r2SCAN meta-GGA gives LaAgZnAs2 in No. 156 a nearest neighbours (Zn–As) of 2.58 Å, a nearest neighbours (Ag–As) of 2.62 Å and a nearest neighbours (La–As) of 3.02 Å. r2SCAN meta-GGA predicts that Pb5SnZnSe7 in R3m (at 3 GPa) has a volume of 26 Å³/atom. r2SCAN+rVV10 predicts that BaTe5 in No. 65 has a nearest neighbours (Te–Te) of 3.03 Å and a nearest neighbours (Ba–Te) of 3.57 Å. DFT-LDA gives Zr3InC in No. 12 (remark: doubtful: it includes the strain energy of another functional's geometry) a formation energy of -0.6 eV/atom. r2SCAN+rVV10 predicts that Fm-3m TaN(100) on I4/mmm Ba2ZrO4(001), fit 2 (remark: this method failed a lab check: work of separation) has a work of separation of 0.861 J/m². r2SCAN and HSE06 predicts that Mg2Al3CrS8 in No. 166 has a static dielectric constant of 10. r2SCAN+rVV10 predicts that K2Hg2CdSe4 in No. 12 has a mean Bader basin volume (K) of 21.7 Å³, a mean Bader basin volume (Hg) of 24.3 Å³, a mean Bader basin volume (Cd) of 19.3 Å³ and a mean Bader basin volume (Se) of 34.6 Å³. r2SCAN meta-GGA predicts that Cu2TaGe in No. 123 has a reflectance (450 nm) of 46 %, a reflectance (550 nm) of 47 %, a reflectance (633 nm) of 45 % and a reflectance (650 nm) of 45 %. PET-OMat-S (machine-learned potential) predicts that NiCr2TiSe6 in No. 146 has a lowest optical phonon at the zone centre (negative if imaginary) of 80.47 cm⁻¹. r2SCAN meta-GGA gives Hf3IrPd2Al3 in No. 189 a quadrupole coupling size (Pd) of 195 MHz, a highest NQR line (Pd) of 58.4 MHz, a field gradient Vzz (Al) of 0.07 ×10²¹ V/m² and a field gradient's asymmetry (Al) of 0.70. r2SCAN+rVV10 predicts that CrSiSe3 in R-3 has an exfoliation energy of 18.4 meV/Å² and an exfoliation energy without the dispersion term of 3.6 meV/Å². r2SCAN+rVV10 gives Sc3Si5 in P-62m a volume of 17 Å³/atom.